Computed values

r²SCAN+U run on Li4V5O10 (space group P-1) finished: net moment m per formula unit = 0.00 μ_B
r²SCAN+U run on Mn7O24P6 (space group No. 2) (remark: the magnetic order is undecided) finished: net moment m per formula unit = 0.00 μ_B
DFT-r2SCAN run on Au2Mg4O3 (space group No. 164) finished: net moment m per formula unit = 0.00 μ_B
HSEsol run on CdMg2S4Zn (space group No. 6) finished: net moment m per formula unit = 0.00 μ_B
r²SCANh run on Heusler Co2FeGa finished: net moment m per formula unit = 5.38 μ_B
DFT-r2SCAN run on As7CsIn8Te2 (space group No. 115) finished: net moment m per formula unit = 0.00 μ_B
r²SCAN+rVV10 run on molysite (Cl3Fe) finished: net moment m per formula unit = 0.00 μ_B
r²SCAN+rVV10 run on Ba3Bi4In4 (space group No. 71) finished: net moment m per formula unit = 0.00 μ_B
DFT-PBE run on BIr2PtTm (space group No. 123) (remark: 4f moments left out) finished: net moment m per formula unit = 0.00 μ_B
DFT-PBEsol run on HfCoPt6 (space group P4/mmm) finished: net moment m per formula unit = 0.00 μ_B
DFT-PBE run on CoMn3 (space group No. 65) (remark: doubtful; another spin order may be lower) finished: net moment m per formula unit = 3.48 μ_B
r²SCAN+rVV10 run on O5Ti3 (space group No. 71) finished: net moment m per formula unit = 0.00 μ_B